{"compound": "(0 0 1) Y2FeGaC surface", "space_group": "P4/mmm", "system": "terminated by FeGa over Y2C", "method": "r2SCAN", "vacuum work function [eV]": 4.2}
{"compound": "(1 0 0) Ir5Rh4 surface", "space_group": "I4/mmm", "system": "16.1 Å film", "method": "optB88-vdW", "vacuum work function [eV]": 4.8}
{"compound": "B2 MgAu", "space_group": "Pm-3m", "system": "(111) surface", "method": "r2SCAN", "vacuum work function [eV]": 3.9}
{"compound": "(0 0 1) NiPtGe surface", "space_group": "P4/nmm", "system": "no spin", "method": "r2SCAN", "vacuum work function [eV]": 4.7}
{"compound": "(0001) LaNiP surface", "space_group": "P63/mmc", "system": "terminated by a half layer of La over NiP", "method": "r2SCAN", "vacuum work function [eV]": 2.1}
{"compound": "FeCo2B", "system": "(010)-oriented film, about 10 Å thick", "method": "HSEsol", "remark": "doubtful", "vacuum work function [eV]": 4.0}
{"compound": "Cu2TiAl", "space_group": "Fm-3m", "system": "(111) surface, ending in Cu over Al", "method": "r2SCAN", "vacuum work function [eV]": 3.6}
{"compound": "(0001) hexagonal Mn5Si3 surface", "method": "r2SCAN", "vacuum work function [eV]": 3.5}